Calculations on CaBaBO<sub>3</sub>F (space group Pnma) with a learned potential, on a structure that the potential relaxed and DFT didn't yield a V<sub>MLIP</sub> (MLIP-relaxed geometry, not DFT-relaxed) of 15.20 Å3/atom, a formation energy from a machine-learning potential on its own relaxed structure without DFT relaxation of -3.340 eV atom⁻¹ and a ΔE<sub>MLIP</sub> vs. competing phases (MLIP-relaxed, not DFT-relaxed) of 103 meV atom⁻¹.